Computed values

ordered Mg₀.₅Cd₀.₅Se (space group P-4m2), V_Mg, in the growth that favours it most
functional: r2SCAN+rVV10 with HSE06 band edges
defect formation energy ΔHD,q (q = +4, EF = EV): 2.11 eV
defect formation energy ΔHD,q (q = +3, EF = EV): 1.49 eV
defect formation energy ΔHD,q (q = +2, EF = EV): 1.31 eV
defect formation energy ΔHD,q (q = 0, EF = EV): 2.64 eV
defect formation energy ΔHD,q (q = -1, EF = EV): 3.04 eV
defect formation energy ΔHD,q (q = -2, EF = EV): 4.58 eV

C₆H₆NNaO₃S (space group P2₁/c), V_H, site 4e at 0.14 0.08 0.8, in equilibrium with the phases into which the crystal would decompose
functional: r2SCAN+rVV10 with HSE06 band edges
remark: further charges may be stable
defect formation energy ΔHD,q (q = 0, EF = EV): 0.99 eV
defect formation energy ΔHD,q (q = -1, EF = EV): 3.73 eV

NaBS₂O₈ (space group P2/c), V_O, site 4g at 0.33 0.34 0.81, in the growth that favours it most
functional: r2SCAN with HSE06 band edges
remark: further charges may be stable
defect formation energy ΔHD,q (q = +2, EF = EV): -2.58 eV
defect formation energy ΔHD,q (q = +1, EF = EV): -0.43 eV
defect formation energy ΔHD,q (q = 0, EF = EV): 1.51 eV

thortveitite (scandium disilicate), V_Sc, in the growth that favours it most
functional: r2SCAN with HSE06 band edges
defect formation energy ΔHD,q (q = +1, EF = EV): 5.67 eV
defect formation energy ΔHD,q (q = -2, EF = EV): 9.99 eV
defect formation energy ΔHD,q (q = -3, EF = EV): 12.74 eV

ZnGa2SiAs4 (space group I-42m), O on As's site, in the growth that favours it most
functional: r2SCAN with HSE06 band edges
remark: further charges may be stable
defect formation energy ΔHD,q (q = +1, EF = EV): 2.33 eV
defect formation energy ΔHD,q (q = 0, EF = EV): 3.20 eV
defect formation energy ΔHD,q (q = -1, EF = EV): 3.90 eV
defect formation energy ΔHD,q (q = -2, EF = EV): 5.90 eV

GaMg₂CuSe₄ (space group I-42m), V_Ga, in the growth that favours it most
functional: r2SCAN with HSE06 band edges
defect formation energy ΔHD,q (q = +1, EF = EV): 2.32 eV
defect formation energy ΔHD,q (q = -3, EF = EV): 6.52 eV

TiMg₄N₄ (space group P-1), V_Ti, in the growth that favours it most
functional: r2SCAN with HSE06 band edges
defect formation energy ΔHD,q (q = +4, EF = EV): 0.92 eV
defect formation energy ΔHD,q (q = +3, EF = EV): 2.06 eV
defect formation energy ΔHD,q (q = +2, EF = EV): 2.84 eV
defect formation energy ΔHD,q (q = +1, EF = EV): 4.10 eV
defect formation energy ΔHD,q (q = -1, EF = EV): 8.54 eV

AlSr₃Sb₃ (space group Cmce), V_Al, in the growth that favours it most
functional: r2SCAN+rVV10 with HSE06 band edges
remark: further charges may be stable
defect formation energy ΔHD,q (q = -3, EF = EV): 2.86 eV

C₁₀H₁₂CdN₄O₄ (space group P-1), S_O, site 2i at 0.13 0.29 0.89, in equilibrium with the phases into which the crystal would decompose
functional: r2SCAN+rVV10 with HSE06 band edges
remark: further charges may be stable
defect formation energy ΔHD,q (q = 0, EF = EV): 1.75 eV

antifluorite potassium telluride, F_Te, in the growth that favours it most
functional: r2SCAN+rVV10 with HSE06 band edges
defect formation energy ΔHD,q (q = +1, EF = EV): -0.63 eV
defect formation energy ΔHD,q (q = 0, EF = EV): 1.44 eV
defect formation energy ΔHD,q (q = -1, EF = EV): 4.45 eV

Sn₇Ti₃O₂₀ (space group Cmmm), Al_Sn, site 2c at 0.5 0 0.5, in the growth that favours it most
functional: r2SCAN with HSE06 band edges
remark: further charges may be stable
defect formation energy ΔHD,q (q = -1, EF = EV): 2.50 eV

ZnSiAsP (space group Cc), Mn_Zn, in the growth that favours it most
functional: r2SCAN with HSE06 band edges
remark: further charges may be stable
defect formation energy ΔHD,q (q = -1, EF = EV): 2.15 eV
defect formation energy ΔHD,q (q = -2, EF = EV): 4.65 eV

InBiTeS₂ (space group P2₁/m), Sn_Bi, in the growth that favours it most
functional: r2SCAN+rVV10 with HSE06 band edges
remark: further charges may be stable
defect formation energy ΔHD,q (q = +1, EF = EV): -0.22 eV
defect formation energy ΔHD,q (q = 0, EF = EV): 0.48 eV
defect formation energy ΔHD,q (q = -1, EF = EV): 1.16 eV

ordered Mg₀.₂₅Cd₀.₇₅Se (space group P-43m), In_Cd, in the growth that favours it most
functional: r2SCAN+rVV10 with HSE06 band edges
defect formation energy ΔHD,q (q = +1, EF = EV): -1.40 eV
defect formation energy ΔHD,q (q = 0, EF = EV): 0.61 eV

Hf2(CN2)N2 (space group P-3m1), interstitial H, in the growth that favours it most
functional: r2SCAN with HSE06 band edges
defect formation energy ΔHD,q (q = +1, EF = EV): -0.44 eV
defect formation energy ΔHD,q (q = -1, EF = EV): 3.81 eV

brownmillerite barium indate, V_O, site 8c at 0.01 0.75 0.25, in the growth that favours it most
functional: r2SCAN with HSE06 band edges
remark: further charges may be stable
defect formation energy ΔHD,q (q = +2, EF = EV): -2.55 eV
defect formation energy ΔHD,q (q = +1, EF = EV): -0.81 eV

C₉H₈O₄S (space group P-1), N_O, site 2i at 0.21 0.93 0.62, in equilibrium with the phases into which the crystal would decompose
functional: r2SCAN+rVV10 with HSE06 band edges
remark: further charges may be stable
defect formation energy ΔHD,q (q = -1, EF = EV): 3.81 eV

CdBeTe2 (space group I-42d), interstitial Be, in the growth that favours it most
functional: r2SCAN+rVV10 with HSE06 band edges
remark: further charges may be stable
defect formation energy ΔHD,q (q = +2, EF = EV): 0.45 eV
defect formation energy ΔHD,q (q = +1, EF = EV): 1.91 eV
defect formation energy ΔHD,q (q = 0, EF = EV): 3.36 eV
defect formation energy ΔHD,q (q = -1, EF = EV): 5.53 eV
defect formation energy ΔHD,q (q = -2, EF = EV): 8.00 eV
defect formation energy ΔHD,q (q = -3, EF = EV): 10.73 eV

Ta₃NaO₈ (space group Ibam), Naᵢ, in the growth that favours it most
functional: r2SCAN with HSE06 band edges
defect formation energy ΔHD,q (q = +1, EF = EV): -1.41 eV
defect formation energy ΔHD,q (q = 0, EF = EV): 2.81 eV

Si₂CN₄ (space group Aea2), Cr_C, in equilibrium with the phases into which the crystal would decompose
functional: r2SCAN with HSE06 band edges
defect formation energy ΔHD,q (q = -4, EF = EV): 23.09 eV

Ga₂GeTe (space group I-42d), V_Ge, in the growth that favours it most
functional: r2SCAN+rVV10 with HSE06 band edges
defect formation energy ΔHD,q (q = +2, EF = EV): 2.50 eV
defect formation energy ΔHD,q (q = +1, EF = EV): 2.55 eV
defect formation energy ΔHD,q (q = 0, EF = EV): 2.21 eV
defect formation energy ΔHD,q (q = -1, EF = EV): 2.58 eV
defect formation energy ΔHD,q (q = -2, EF = EV): 3.17 eV
defect formation energy ΔHD,q (q = -3, EF = EV): 4.41 eV

ZnCd₂Te₃ (space group Cc), Cdᵢ, in the growth that favours it most
functional: r2SCAN+rVV10 with HSE06 band edges
remark: further charges may be stable
defect formation energy ΔHD,q (q = +2, EF = EV): -0.31 eV
defect formation energy ΔHD,q (q = +1, EF = EV): 1.02 eV
defect formation energy ΔHD,q (q = 0, EF = EV): 2.42 eV

Y2ZnS4 (space group Pnma), V on Zn's site, in the growth that favours it most
functional: r2SCAN with HSE06 band edges
remark: further charges may be stable
defect formation energy ΔHD,q (q = -3, EF = EV): 11.56 eV

Al2CS (space group I-42d), Mg on Al's site, in the growth that favours it most
functional: r2SCAN with HSE06 band edges
remark: further charges may be stable
defect formation energy ΔHD,q (q = 0, EF = EV): 2.68 eV
defect formation energy ΔHD,q (q = -1, EF = EV): 3.78 eV